Simulation summary

SevenNet-0 (machine-learned potential) run on In2HfTiSi2 in P-3m1 finished: conventional cell volume = 112.7 Å³, number of formula units Z = 1
DFT (PBEsol) run on YNbO4 in P2/c finished: conventional cell volume = 144.2 Å³, number of formula units Z = 2
HSE06+D3 run on LiYO2 in P4/nmm finished: conventional cell volume = 96.82 Å³, number of formula units Z = 2
GFN1-xTB (tight binding) run on GaB5N5P in Cm finished: conventional cell volume (24 atoms) = 298.7 Å³
DFT (PBE) run on Ni3Pd in Fm-3m finished: conventional cell volume = 195.9 Å³, number of formula units Z = 4, volume per atom = 12.25 Å³
PET-OMat-S (machine-learned potential) run on CdB in P63/mmc finished: conventional cell volume = 63.65 Å³, number of formula units Z = 2
DFT (r2SCAN) run on MgZnCl4 in P21/c finished: conventional cell volume = 571.2 Å³, number of formula units Z = 4
DFT (r2SCAN) run on Nd2Fe12P7 in P-6 finished: conventional cell volume (21 atoms) = 277.0 Å³
DFT (r2SCAN) run on IrCu4Zn in Cmmm finished: conventional cell volume (Z = 2) = 147.1 Å³
DFT (PBEsol) run on WMoN2 in Cc finished: conventional cell volume (32 atoms) = 318.0 Å³
DFT (r2SCAN) run on Nb4C3N in Pmm2 finished: conventional cell volume (Z = 1) = 91.04 Å³
DFT (r2SCAN) run on PbTi13N13 in P4/nmm finished: conventional cell volume (Z = 2) = 576.2 Å³
DFT (PBE) run on Zr2V12GaPb11 in P-6m2 finished: conventional cell volume = 502.1 Å³, number of atoms in the cell = 26
DFT (r2SCAN) run on NbCo4Rh in F-43m finished: conventional cell volume = 297.4 Å³, number of atoms in the cell = 24
PBEsol+U run on MgNb2O6 in C2/m (remark: doubtful: the cells may differ in a second way, such as a distortion that only some of them made, so their differences needn't come from the stated change) finished: conventional cell volume (Z = 2) = 221.0 Å³, volume per atom = 12.28 Å³
SevenNet-0 (machine-learned potential) run on MoNi3 in Pmmn finished: conventional cell volume = 95.19 Å³, number of formula units Z = 2
DFT (r2SCAN) run on Ca3YPd4 in P4/mmm finished: conventional cell volume (8 atoms) = 172.9 Å³, volume per atom = 21.61 Å³
DFT (PBE) run on cubic antiperovskite K3OCl finished: conventional cell volume = 142.1 Å³, number of atoms in the cell = 5
DFT (PBEsol) run on PbSe in I-43m finished: conventional cell volume = 856.3 Å³, number of atoms in the cell = 16, volume per atom = 53.52 Å³
DFT (r2SCAN) run on MgAgAu6 in P-6m2 finished: conventional cell volume = 139.2 Å³, number of formula units Z = 1
r²SCAN+D3(BJ) run on C17H15NO4 in P1 finished: conventional cell volume (37 atoms) = 342.4 Å³
DFT (r2SCAN) run on LiSnS2 in R-3m finished: conventional cell volume (hexagonal axes) = 233.4 Å³, number of atoms in the cell = 12, volume per atom = 19.45 Å³
DFT (r2SCAN) run on Ca2HgNSb in P4/mmm finished: conventional cell volume = 109.1 Å³, number of formula units Z = 1
DFT (PBEsol) run on MoGa4 in Immm finished: conventional cell volume (Z = 2) = 170.7 Å³
PET-OMAD-S (machine-learned potential) run on GeSi2N4 in Pm finished: conventional cell volume (Z = 2) = 155.1 Å³, volume per atom = 11.08 Å³
DFT (r2SCAN) run on Li2O2 in P42/mnm finished: conventional cell volume (8 atoms) = 76.88 Å³
r²SCAN+rVV10 run on NiGa in P213 finished: conventional cell volume = 96.80 Å³, number of atoms in the cell = 8
DFT (r2SCAN) run on AlIn3NPAs2 in Pmm2 finished: conventional cell volume (Z = 1) = 181.8 Å³
r²SCAN+rVV10 run on C17H10AgF5N4O2 in P-1 finished: conventional cell volume (Z = 2) = 799.5 Å³, volume per atom = 10.25 Å³
SevenNet-l3i5 (machine-learned potential) run on Rh5Mn in P-3m1 finished: conventional cell volume = 83.66 Å³, number of atoms in the cell = 6
PET-OMAD-S (machine-learned potential) run on CsCl-type LuHg in Pm-3m finished: conventional cell volume (2 atoms) = 46.29 Å³
hybrid DFT (HSE06) run on Zr3CoNi2Zn3 in P-62m finished: conventional cell volume = 140.9 Å³, number of atoms in the cell = 9